Simulation summary

Compound	Symmetry	Method	Remark	Result
Cu2InAlS4	#82	r2SCAN meta-GGA	-	vib. entropy (50 K) 28.8 J/(mol K); vib. entropy (100 K) 80.8 J/(mol K); vib. entropy (200 K) 172.0 J/(mol K); vib. entropy (298 K) 239.2 J/(mol K); vib. entropy (600 K) 370.4 J/(mol K); vib. entropy (1000 K) 470.4 J/(mol K)
MnSnSe4	#10	r2SCAN+rVV10	-	CV,m at 50 K 49.8 J/(mol K); CV,m at 100 K 102.0 J/(mol K); CV,m at 200 K 134.4 J/(mol K); CV,m at 298 K 142.2 J/(mol K); CV,m at 600 K 147.6 J/(mol K); CV,m at 1000 K 148.8 J/(mol K)
Cu2HgO4	#88	r2SCAN meta-GGA	-	vib. entropy (50 K) 14.0 J/(mol K); vib. entropy (100 K) 44.1 J/(mol K); vib. entropy (200 K) 102.9 J/(mol K); vib. entropy (298 K) 151.2 J/(mol K); vib. entropy (600 K) 256.9 J/(mol K); vib. entropy (1000 K) 341.6 J/(mol K)
Sr2Pt4AgAs3	#115	r2SCAN meta-GGA	-	energy above the hull (EAH) 98 meV per atom; cohesive energy 4.52 eV/atom; DOS(EF) 0.41 per eV per atom; bare linear specific-heat coefficient γb 9.7 mJ/(mol K²); density 10.58 g/cm^3; energy of formation including the spin-orbit interaction -0.712 eV/atom
CrMnAs	P-62m	r2SCAN meta-GGA	-	energy above the hull (EAH) 34 meV per atom; cohesive energy 3.49 eV/atom; DOS(EF) 0.22 per eV per atom; bare linear specific-heat coefficient γb 1.56 mJ/(mol K²); density 6.37 g/cm^3
Ti3Ni3PdAs4	#6	r2SCAN meta-GGA	-	energy above the hull (EAH) 12 meV per atom; cohesive energy 4.71 eV/atom; DOS(EF) 0.21 per eV per atom; bare linear specific-heat coefficient γb 5.5 mJ/(mol K²); density 7.31 g/cm^3
LiCuO2	Fd-3m	harmonic phonons (r2SCAN+U, with PBEsol+U's Born charges)	-	ratio of upper to lower edge of the lowest phonon band gap (r2SCAN+U, 1 if no gap) 1; zero-point vibrational energy (ZPVE) calculated with r2SCAN+U 67.2 meV per atom; vibrational entropy at 298 K (r2SCAN+U) 63.6 J/(mol K); harmonic isochoric heat capacity at 298 K from r2SCAN with a Hubbard U correction 77.2 J/(mol K); harmonic volumetric heat capacity at 298 K (r2SCAN+U) 3.74 MJ/(m³·K)
LiSmSn2	Cmcm	r2SCAN meta-GGA	4f levels left out	energy above the hull (EAH) 53 meV per atom; DOS(EF) 0.27 per eV per atom; bare linear specific-heat coefficient γb 2.52 mJ/(mol K²); density 6.89 g/cm^3; energy of formation including the spin-orbit interaction -0.598 eV/atom